First-principles data

[DFT (r2SCAN)] Mo2Si3As (space group P4mm): mass per unit volume = 6.96 g/cm3, E_coh per atom = 4.97 eV per atom, density of states at the Fermi energy = 0.317 per eV per atom